{"formula": "monoclinic BiCu3La3Sb3", "sg": "No. 5", "xc": "r²SCAN", "total magnetic moment [μB per formula unit]": 0.00}
{"formula": "monoclinic Sc5SnTe5", "sg": "No. 12", "xc": "r2SCAN+rVV10", "net moment [μB/formula unit]": 0.00}
{"formula": "monoclinic LuO4W", "sg": "No. 13", "xc": "r2SCAN+rVV10", "magnetic moment [μB per formula unit]": 0.00}
{"formula": "VNb2TaO8", "sg": "P2/m", "xc": "PBE", "remark": "doubtful; another spin order may be lower", "magnetic moment [μB per formula unit]": 2.71}
{"formula": "CoNiCu8", "sg": "P2/m", "xc": "r²SCAN", "remark": "another spin order may be lower", "total spin moment [μB/formula unit]": 2.47}
{"formula": "trigonal CrF4Li", "sg": "No. 143", "xc": "r²SCAN", "remark": "the magnetic order is undecided", "total spin moment [μB per formula unit]": 1.00}
{"formula": "orthorhombic CoMn3Ni7Pt", "sg": "No. 25", "xc": "optB86b-vdW", "remark": "another spin order may be lower", "magnetic moment per formula unit [μB]": 15.26}
{"formula": "hexagonal Al6Ba4O13", "sg": "No. 186", "xc": "r²SCAN", "total magnetic moment per formula unit [μB]": 0.00}
{"formula": "orthorhombic B10FeY2", "sg": "No. 55", "xc": "r²SCAN", "net magnetic moment [μB/formula unit]": 0.00}
{"formula": "monoclinic hydrazine bisborane", "sg": "No. 7", "xc": "r²SCAN", "net magnetic moment [μB per formula unit]": 0.00}
{"formula": "monoclinic B8CrMo", "sg": "No. 10", "xc": "r²SCAN", "magnetic moment [μB/formula unit]": 0.00}
{"formula": "orthorhombic FeMnPt2", "sg": "No. 47", "xc": "PBE", "remark": "not the ground state", "magnetic moment per formula unit [μB]": 7.56}
{"formula": "rhombohedral scandium trialuminide", "sg": "No. 166", "xc": "r²SCAN", "total spin moment [μB per formula unit]": 0.00}
{"formula": "rhombohedral LiPb2RbTe3", "sg": "No. 160", "xc": "r2SCAN+rVV10", "total magnetic moment [μB per formula unit]": 0.00}
{"formula": "cubic Co2InMn", "sg": "No. 225", "xc": "PBEsol", "remark": "other calculations of this phase find no net moment", "net magnetisation per formula unit [μ_B]": 4.32}
{"formula": "tetragonal iron(II) oxide", "sg": "No. 131", "xc": "PBE", "remark": "not the ground state", "net moment per formula unit [μB]": 2.13}
{"formula": "monoclinic iron palladium", "sg": "No. 11", "xc": "r²SCAN", "magnetic moment [μB per formula unit]": 3.45}
{"formula": "ScRuN", "sg": "Ibam", "xc": "r²SCAN", "net moment per formula unit [μB]": 0.00}
{"formula": "LaIrIn4", "sg": "Pmma", "xc": "r²SCAN", "magnetic moment [μB/formula unit]": 0.00}
{"formula": "orthorhombic Co3Cr5", "sg": "No. 65", "xc": "mTASK", "remark": "doubtful; another spin order may be lower", "total magnetic moment [μB per formula unit]": 5.10}
{"formula": "MnCu2B4", "sg": "Immm", "xc": "LDA", "remark": "another spin order may be lower", "net magnetic moment [μB per formula unit]": 1.60}
{"formula": "tetragonal CrNi6Sn", "sg": "No. 123", "xc": "MS0", "net magnetisation per formula unit [μ_B]": 5.23}
{"formula": "triclinic Ba15CaO40Te8", "sg": "No. 1", "xc": "r2SCANh", "total magnetic moment per formula unit [μB]": 0.00}
{"formula": "orthorhombic AlCoO4", "sg": "No. 65", "xc": "PBEsol", "remark": "another spin order may be lower", "magnetic moment per formula unit [μB]": 1.84}